Computed values

Calculations on tetragonal Sc4Ru5In (P4/mmm) with DFT (r2SCAN) yield an avg. Im ε_inter for λ from 800 to 2500 nm of 22.
Calculations on hexagonal Sc3ZnGa3Ge2 (P-62m) with DFT (r2SCAN) yield an avg. Im ε_inter for λ from 800 to 2500 nm of 37.
With DFT (r2SCAN), we obtain for hexagonal YPt6Ga4 (P-6m2) an avg. Im ε_inter for λ from 800 to 2500 nm of 29.
Calculations on orthorhombic YSc2Zn2 (Cmcm) with DFT (r2SCAN) yield an avg. Im ε_inter for λ from 800 to 2500 nm of 25.